{"compound": "Ba2SrBr6", "space_group": "I4/mmm", "method": "r²SCAN+rVV10", "unit cell volume [Å³]": 648.9, "number of formula units Z": 2, "volume per atom [Å³]": 36.05}
{"compound": "Tl2PtCl5Br", "space_group": "I4mm", "method": "PBEsol", "unit cell volume [Å³]": 467.9, "number of atoms in the cell": 18, "volume per atom [Å³]": 25.99}
{"compound": "Co8Ni2Pt", "space_group": "C2/m", "method": "PBEsol", "unit cell volume (22 atoms) [Å³]": 239.8}
{"compound": "FeTa3N6", "space_group": "P-1", "method": "r²SCAN", "unit cell volume [Å³]": 495.2, "number of atoms in the cell": 40}
{"compound": "Sc4TaRu5", "space_group": "R-3m", "method": "r²SCAN", "unit cell volume (hexagonal axes) [Å³]": 483.3, "number of formula units Z": 3}
{"compound": "SrZnO2", "space_group": "Pnma", "method": "r²SCAN", "unit cell volume [Å³]": 220.2, "number of atoms in the cell": 16}
{"compound": "Nb2MoTe4", "space_group": "Cm", "method": "r²SCAN+rVV10", "unit cell volume (Z = 4) [Å³]": 695.5}
{"compound": "BaMnCoP2", "space_group": "I-4m2", "method": "LDA", "unit cell volume [Å³]": 169.8, "number of formula units Z": 2}